Calculated properties

[RPA@PBEsol] RuN4 [P-1, No. 2] (remark: doubtful: it includes the strain energy of another functional's geometry): formation energy per atom = 0.82 eV/atom